[r²SCAN] Ac₂IF₅ in P3̄m1, trigonal: volume of the unit cell (16 atoms) = 319.7 Å³, volume per atom = 19.98 Å³
[r²SCAN] La₃VN₅ (lanthanum vanadium nitride) in I4/mcm, tetragonal: volume of the unit cell (Z = 4) = 541.4 Å³, volume per atom = 15.04 Å³
[PBE0] Hf₃SnO₈ (hafnium tin oxide) in P2, monoclinic: volume of the unit cell (Z = 1) = 145.9 Å³, volume per atom = 12.16 Å³
[r²SCAN] InBP₂ in P3m1, trigonal: volume of the unit cell (Z = 2) = 145.2 Å³, volume per atom = 18.15 Å³
[GGA-PBE] HfTeHF in Pmmm, orthorhombic: volume of the unit cell (Z = 1) = 89.75 Å³
[GGA-PBEsol] CsCdBiBr₆ (cesium cadmium bismuth bromide) in P312, trigonal: volume of the unit cell = 364.9 Å³, number of formula units Z = 1, volume per atom = 40.54 Å³
[r²SCAN] Li₂TiSiO₅ in P4/nmm, tetragonal: volume of the unit cell (18 atoms) = 181.4 Å³
[GGA-PBE] NiSe in P42/mmc: volume of the unit cell (4 atoms) = 77.56 Å³
[MACE-MPA-0 (machine-learned potential)] ScGaAl in P4/nmm: volume of the unit cell = 108.7 Å³, number of atoms in the cell = 6
[LDA] MnNiAl2 in P4/mmm: volume of the unit cell = 47.08 Å³, number of formula units Z = 1
[GGA-PBEsol] Pb₅SSe₂Te₂ in R3m, rhombohedral: volume of the unit cell (hexagonal axes) = 891.7 Å³, number of formula units Z = 3
[PET-OMat-S+D3(BJ) (machine-learned potential)] ordered WS₀.₅Se₁.₅ in P3̄m1, trigonal: volume of the unit cell = 232.7 Å³, number of atoms in the cell = 12
[PET-OMat-S (machine-learned potential)] CsCl-type AuY: volume of the unit cell = 46.80 Å³, number of formula units Z = 1
[GGA-PBEsol] Sc7Ga2Te2 in Imm2: volume of the unit cell (22 atoms) = 483.3 Å³
[AM05] Rb₂HfBr₄I₂ in C2/m, monoclinic: volume of the unit cell (18 atoms) = 734.4 Å³
[r²SCAN] trigonal LiNbO₃: volume of the unit cell (hexagonal axes) = 317.4 Å³, number of atoms in the cell = 30, volume per atom = 10.58 Å³